DFT results

formula, symmetry, method, plasma frequency [eV], rms Fermi velocity [×10⁵ m/s], resistivity times mean free path [×10⁻¹⁶ Ω m²], lowest plasma frequency [eV], highest plasma frequency [eV], resistivity times mean free path along best axis [×10⁻¹⁶ Ω m²]
Ta3V2W3, Immm, r²SCAN, 5.27, 4.64, 9.01, 4.16, 6.22, 6.63
LaIr2Si, Cmcm, r²SCAN, 2.86, 3.89, 24.7, 2.28, 3.64, 16.5
orthorhombic palladium diselenide, -, r²SCAN+rVV10, 0.42, 2.03, 602, 0.36, 0.47, 465
MnCoSn, Pmmn, r²SCAN, 2.45, 3.03, 27.2, 1.28, 3.48, 14.2